{"formula": "Sc4Ru7As6", "sg": "Im-3m", "xc": "DFT-r2SCAN", "states at the Fermi level per eV per atom of its element (Sc 3d)": 0.34, "states at the Fermi level per eV per atom of its element (Ru 4d)": 0.98, "states at the Fermi level per eV per atom of its element (As 4s)": 0.011, "states at the Fermi level per eV per atom of its element (As 4p)": 0.13}
{"formula": "ScCu4Sn", "sg": "F-43m", "xc": "DFT (LDA)", "volume [Å³/atom]": 14}
{"formula": "amorphous Fe60P25Ni15", "xc": "DFT-r2SCAN", "remark": "a learned potential made the glass", "density [g/cm³]": 7.14}
{"formula": "V2O3", "sg": "P-1", "case": "evaluated at temperature T = 300 K", "xc": "r²SCAN+U", "lattice thermal conductivity (a) [W/(m K)]": 18, "lattice thermal conductivity (b) [W/(m K)]": 14, "lattice thermal conductivity (c) [W/(m K)]": 12}
{"formula": "Mg2HfRh3", "sg": "P-3m1", "xc": "DFT-r2SCAN", "elastic constant (C11) [GPa]": 259, "elastic constant (C12) [GPa]": 108, "elastic constant (C13) [GPa]": 101, "elastic constant (C33) [GPa]": 260, "elastic constant (C44) [GPa]": 72.7, "elastic constant (C14) [GPa]": 2.1}
{"formula": "Ca6AlSb2", "sg": "P-62m", "xc": "r²SCAN+rVV10", "mean Bader charge (Ca) [e]": 1.28, "mean Bader charge (Al) [e]": -3.07, "mean Bader charge (Sb) [e]": -2.30}
{"formula": "Pd4AuIn", "sg": "C2/m", "xc": "DFT-r2SCAN", "bulk modulus [GPa]": 164}
{"formula": "Ga2AlN3", "sg": "Imm2", "case": "Si on Al's site, in the growth that favours it most", "xc": "r²SCAN with HSE06 band edges", "formation energy with Fermi level in mid gap [eV]": -0.57}
{"formula": "C20H8Cl4N2", "sg": "P21/c", "case": "pressure: 1 GPa", "xc": "rVV10", "remark": "without LO-TO splitting", "highest zone-center phonon frequency [cm-1]": 3150}
{"formula": "PtCu2", "sg": "P-3m1", "case": "(11-20) surface, 4.0 Å film", "xc": "r²SCAN+SOC", "remark": "doubtful: it includes the strain energy of another functional's geometry", "surface energy [J/m2]": 2.0}
{"formula": "BaGa2Sb2", "sg": "Pnma", "lab value": "density 5.95 g/cm³ (orthorhombic, calculated from X-ray cell)", "xc": "r²SCAN+rVV10", "shear modulus [GPa]": 29.0, "Young's modulus [GPa]": 71.0, "Poisson ratio": 0.23, "density [g/cm³]": 5.94, "hydrostatic bulk modulus [GPa]": 42.3, "universal anisotropy index": 0.56}
{"formula": "Sr3Ga2O6", "sg": "Pbcn", "xc": "DFT-r2SCAN", "volume [Å³/atom]": 18}
{"formula": "TaNbCo4", "sg": "F-43m", "xc": "r²SCAN + spin-orbit coupling", "spin magnetisation [T]": 0.97}
{"formula": "Cd4Te2SeS", "sg": "I-42m", "case": "mobile holes (h⁺)", "xc": "r²SCAN + spin-orbit coupling", "remark": "The undoped crystal's own electrons and holes change the coefficient by 10 μV/K or more up to 10¹⁸ per cm³ at 900 K, and the second set's often at heavier doping and lower temperature too. Those values hang on the gap, and on giving electrons and holes the same relaxation time. r2SCAN usually makes a gap too narrow. HSE06 gives these bands a gap of 1.16 eV", "highest power factor over relaxation time (300 K) [×10¹⁰ W/(m K² s)]": 6.0, "highest power factor over relaxation time (600 K) [×10¹⁰ W/(m K² s)]": 23, "highest power factor over relaxation time (900 K) [×10¹⁰ W/(m K² s)]": 43}
{"formula": "Sr3O(CO4)", "sg": "I4/mcm", "case": "Na_Sr center, 8h position, fractional coordinates 0.18, 0.68, 0, optimal growth conditions for forming this defect", "xc": "r²SCAN with HSE06 band edges", "remark": "further charges may be stable", "formation energy with Fermi level at valence band top (charge +1) [eV]": 0.03, "formation energy with Fermi level at valence band top (charge -1) [eV]": 1.97}
{"formula": "TaNiTe5", "sg": "Cmcm", "xc": "HSE06 + spin-orbit coupling", "undoped conductivity over relaxation time (300 K) [×10¹⁸ per Ω m s]": 170, "undoped conductivity over relaxation time (600 K) [×10¹⁸ per Ω m s]": 170, "undoped conductivity over relaxation time (900 K) [×10¹⁸ per Ω m s]": 170}